Simulation summary

Formula; Space group; System; Functional; Result
YLa3Rb4S8; R-3m; 300 K; r²SCAN+rVV10; "κph ∥ a 3.0 W m⁻¹ K⁻¹; lattice thermal conductivity along [010] 3.0 W m⁻¹ K⁻¹; c-axis lattice thermal conductivity 2.3 W m⁻¹ K⁻¹"
ZnErAsO; P4/nmm; 300 K; DFT-r2SCAN; "κL 5.6 W m⁻¹ K⁻¹; lattice contribution to thermal conductivity in the isotopically pure limit 5.6 W m⁻¹ K⁻¹; lattice thermal conductivity at a crystallite size of 100 nm 4.0 W m⁻¹ K⁻¹; thermal diffusivity α (lattice only) 2.5 mm²/s; CV per unit volume 2.21 MJ/(m³ K); heat-capacity-weighted relative anharmonic linewidth (% of phonon frequency) 2.5"
NiPbSr3O6; R-3c; 600 K; r²SCAN+U; "κL 2.3 W m⁻¹ K⁻¹; lattice contribution to thermal conductivity in the isotopically pure limit 2.3 W m⁻¹ K⁻¹; lattice thermal conductivity at a crystallite size of 100 nm 2.0 W m⁻¹ K⁻¹; thermal diffusivity α (lattice only) 0.83 mm²/s; CV per unit volume 2.82 MJ/(m³ K); heat-capacity-weighted relative anharmonic linewidth (% of phonon frequency) 5.4"
AuCdRbS2; Pcca; 300 K; r²SCAN+rVV10; "κL 0.60 W m⁻¹ K⁻¹; lattice contribution to thermal conductivity in the isotopically pure limit 0.61 W m⁻¹ K⁻¹; lattice thermal conductivity at a crystallite size of 100 nm 0.53 W m⁻¹ K⁻¹; thermal diffusivity α (lattice only) 0.41 mm²/s; CV per unit volume 1.47 MJ/(m³ K); heat-capacity-weighted relative anharmonic linewidth (% of phonon frequency) 4.7"
TiMg2Y3S8; R-3m; 300 K; DFT-r2SCAN; "κL 7.1 W m⁻¹ K⁻¹; lattice contribution to thermal conductivity in the isotopically pure limit 7.1 W m⁻¹ K⁻¹; lattice thermal conductivity at a crystallite size of 100 nm 3.6 W m⁻¹ K⁻¹; thermal diffusivity α (lattice only) 4.4 mm²/s; CV per unit volume 1.60 MJ/(m³ K); heat-capacity-weighted relative anharmonic linewidth (% of phonon frequency) 1.3"
Ba2WMoO8; I-4; at 300 K; DFT-r2SCAN; "κL 2.2 W m⁻¹ K⁻¹; lattice contribution to thermal conductivity in the isotopically pure limit 2.2 W m⁻¹ K⁻¹; lattice thermal conductivity at a crystallite size of 100 nm 1.7 W m⁻¹ K⁻¹; thermal diffusivity α (lattice only) 1.2 mm²/s; CV per unit volume 1.91 MJ/(m³ K); heat-capacity-weighted relative anharmonic linewidth (% of phonon frequency) 2.4"
RhSb2; P21/c; at 600 K; DFT-r2SCAN; "κph ∥ a 7.4 W m⁻¹ K⁻¹; lattice thermal conductivity along [010] 8.5 W m⁻¹ K⁻¹; c-axis lattice thermal conductivity 8.1 W m⁻¹ K⁻¹"
Li2Na2B2O5; Cmcm; 300 K; DFT-r2SCAN; "lattice thermal conductivity along [010] 2.0 W m⁻¹ K⁻¹; c-axis lattice thermal conductivity 2.0 W m⁻¹ K⁻¹"
Ti6Na2O13; C2/m; 300 K; DFT-r2SCAN; "κL 2.0 W m⁻¹ K⁻¹; lattice contribution to thermal conductivity in the isotopically pure limit 2.0 W m⁻¹ K⁻¹; lattice thermal conductivity at a crystallite size of 100 nm 1.9 W m⁻¹ K⁻¹; thermal diffusivity α (lattice only) 0.78 mm²/s; CV per unit volume 2.57 MJ/(m³ K); heat-capacity-weighted relative anharmonic linewidth (% of phonon frequency) 7.5"
VCrSrO5; C2/c; 600 K; r²SCAN+U; "κph ∥ a 2.4 W m⁻¹ K⁻¹; lattice thermal conductivity along [010] 2.2 W m⁻¹ K⁻¹; c-axis lattice thermal conductivity 2.4 W m⁻¹ K⁻¹"
Bi2TmO4Br; P4/mmm; 300 K; DFT-r2SCAN; "κph ∥ a 8.9 W m⁻¹ K⁻¹; lattice thermal conductivity along [010] 8.9 W m⁻¹ K⁻¹; c-axis lattice thermal conductivity 1.4 W m⁻¹ K⁻¹"
Ru2Eu5O12; C2/m; 300 K; DFT-r2SCAN; "κL 8.6 W m⁻¹ K⁻¹; lattice contribution to thermal conductivity in the isotopically pure limit 8.6 W m⁻¹ K⁻¹; lattice thermal conductivity at a crystallite size of 100 nm 5.2 W m⁻¹ K⁻¹; thermal diffusivity α (lattice only) 3.5 mm²/s; CV per unit volume 2.43 MJ/(m³ K); heat-capacity-weighted relative anharmonic linewidth (% of phonon frequency) 1.3"
NaGeTaO5; C2/c; at 300 K; DFT-r2SCAN; "κL 2.5 W m⁻¹ K⁻¹; lattice contribution to thermal conductivity in the isotopically pure limit 2.5 W m⁻¹ K⁻¹; lattice thermal conductivity at a crystallite size of 100 nm 2.2 W m⁻¹ K⁻¹; thermal diffusivity α (lattice only) 1.0 mm²/s; CV per unit volume 2.44 MJ/(m³ K); heat-capacity-weighted relative anharmonic linewidth (% of phonon frequency) 4.8"
LaYS3; Pnma; at 600 K; DFT-r2SCAN; "κL 1.4 W m⁻¹ K⁻¹; lattice contribution to thermal conductivity in the isotopically pure limit 1.4 W m⁻¹ K⁻¹; lattice thermal conductivity at a crystallite size of 100 nm 1.2 W m⁻¹ K⁻¹; thermal diffusivity α (lattice only) 0.79 mm²/s; CV per unit volume 1.73 MJ/(m³ K); heat-capacity-weighted relative anharmonic linewidth (% of phonon frequency) 4.8"
pseudowollastonite-type SrGeO3; -; 300 K; DFT-r2SCAN; "κL 2.2 W m⁻¹ K⁻¹; lattice contribution to thermal conductivity in the isotopically pure limit 2.2 W m⁻¹ K⁻¹; lattice thermal conductivity at a crystallite size of 100 nm 1.7 W m⁻¹ K⁻¹; thermal diffusivity α (lattice only) 1.1 mm²/s; CV per unit volume 2.01 MJ/(m³ K); heat-capacity-weighted relative anharmonic linewidth (% of phonon frequency) 3.9"
Li2VO6P; Pna2_1; 300 K; DFT-r2SCAN; "κL 2.3 W m⁻¹ K⁻¹; lattice contribution to thermal conductivity in the isotopically pure limit 2.3 W m⁻¹ K⁻¹; lattice thermal conductivity at a crystallite size of 100 nm 2.0 W m⁻¹ K⁻¹; thermal diffusivity α (lattice only) 0.84 mm²/s; CV per unit volume 2.76 MJ/(m³ K)"